DFT results

As1 Rh1 Sb1 in P2₁/c, Sn_As defect
functional: r2SCAN with HSE06 band edges
(0/-) defect level above the top of the valence band: 0.01 eV
(0/-) defect level below the bottom of the conduction band: 0.58 eV

Ag2 Ge1 Mg1 S4 in I4̄, Ni_Mg defect
functional: hybrid DFT (HSE06)
(0/-) defect level above the top of the valence band: 1.96 eV
(0/-) defect level below the bottom of the conduction band: 0.46 eV

Ag2 Ge1 Mg1 O4 in I4̄, Co_Mg defect
functional: hybrid DFT (HSE06)
remark: further charges may be stable
(+/0) defect level above the top of the valence band: 0.83 eV
(+/0) defect level below the bottom of the conduction band: 1.15 eV

β-Ga₂O₃ in C2/m, (Be_Ga + N_O) complex
functional: hybrid DFT (HSE06)
(-/2-) defect level above the top of the valence band: 3.32 eV
(-/2-) defect level below the bottom of the conduction band: 0.86 eV

baddeleyite-type HfO₂, (Zr_Hf + v_Hf) complex
functional: PBE0
remark: the host may rearrange around Zr_Hf–v_Hf(0); the host may rearrange around Zr_Hf–v_Hf(-1)
(0/-) defect level above the top of the valence band: 2.31 eV

β-Si3N4 in P63/m, Pt on Si's site
functional: hybrid DFT (HSE06)
(+/0) defect level above the top of the valence band: 0.84 eV
(+/0) defect level below the bottom of the conduction band: 4.93 eV
(0/-) defect level above the top of the valence band: 2.09 eV
(0/-) defect level below the bottom of the conduction band: 3.68 eV
(-/2-) defect level above the top of the valence band: 3.27 eV
(-/2-) defect level below the bottom of the conduction band: 2.50 eV

Lu2 O6 W1 in P2/c, Luᵢ defect
functional: r2SCAN with HSE06 band edges
(3+/2+) defect level above the top of the valence band: 3.42 eV

Ca2 S4 Si1 in Pnma, Siᵢ defect
functional: hybrid DFT (HSE06)
(0/-) defect level above the top of the valence band: 2.95 eV
(0/-) defect level below the bottom of the conduction band: 1.30 eV
(-/2-) defect level above the top of the valence band: 3.61 eV
(-/2-) defect level below the bottom of the conduction band: 0.64 eV